AgIn3N2Se2 (P-4m2); DFT (PBEsol); unit cell volume 164.8 Å³; number of atoms in the cell 8; volume per atom 20.59 Å³
MgN3Zr2 (C2/m); DFT (r2SCAN); cell volume V 278.6 Å³; number of atoms in the cell 24
beta-potassium bismuth sulfide; PET-MAD-S 1.6 (machine-learned potential); conventional cell volume (hexagonal axes) 328.8 Å³; number of formula units Z 3
Cu2MnTe2 (F-43m); r2SCAN+rVV10; unit cell volume 1712 Å³; number of atoms in the cell 80; volume per atom 21.40 Å³
GaP (gallium(III) phosphide); PW91; conventional cell volume 169.9 Å³; number of atoms in the cell 8
LuPt2Be (Cmcm); DFT (r2SCAN); unit cell volume 262.2 Å³; number of formula units Z 4
PtCoNi2Si2 (P3m1); DFT (LDA); unit-cell volume (6 atoms) 67.30 Å³
In3Ta2 (P4/m); DFT (r2SCAN); unit-cell volume (10 atoms) 199.0 Å³; volume per atom 19.90 Å³
NbO6Pb2Sc (Amm2); DFT (r2SCAN); unit cell volume (Z = 2) 279.4 Å³; volume per atom 13.97 Å³
CoF4Fe (Cmmm); DFT (PBE); volume of the unit cell 147.3 Å³; number of formula units Z 2
As3GeHg2PSn (P1); PET-MAD-S 1.6 (machine-learned potential); volume of the unit cell 208.9 Å³; number of atoms in the cell 8
Mg17O32V6 (R-3m); hybrid DFT (HSE06); cell volume (hexagonal axes, 165 atoms) 1765 Å³
Pt2S2Se4Sn (C2); optB88-vdW; unit cell volume (18 atoms) 430.7 Å³; volume per atom 23.93 Å³
CCrNa3O7Si (P2_1/m); PET-OMat-S+D3(BJ) (machine-learned potential); unit-cell volume (26 atoms) 302.6 Å³
Al2AsGa6P7 (P3m1); PET-OMAD-S (machine-learned potential); unit cell volume 328.1 Å³; number of formula units Z 1
Mg6O8Ti (P4_332); hybrid DFT (HSE06); conventional cell volume 590.4 Å³; number of atoms in the cell 60
BiTi3 (P6_3/mmc); DFT (PBEsol); unit cell volume (Z = 2) 144.2 Å³
N7V6 (P-6m2); DFT (r2SCAN); unit cell volume 110.2 Å³; number of formula units Z 1; volume per atom 8.480 Å³
Rb2K2OI2 (I4/mmm); r2SCAN+rVV10; volume of the unit cell 502.0 Å³; number of formula units Z 2
TiMo2ReTe8 (P-6m2); rev-vdW-DF2; cell volume (12 atoms) 310.4 Å³; volume per atom 25.87 Å³
CuAl2-type diiron boride; DFT (r2SCAN); cell volume 109.8 Å³; number of formula units Z 4; volume per atom 9.150 Å³
Ga4P3Sb (P3m1); DFT (LDA); unit cell volume 171.4 Å³; number of formula units Z 1
YSi2 (P6/mmm); PET-OMAD-S (machine-learned potential); unit-cell volume 55.80 Å³; number of formula units Z 1
CoO5PuSr (C2/c); r2SCAN+U; conventional cell volume 486.7 Å³; number of atoms in the cell 32; volume per atom 15.21 Å³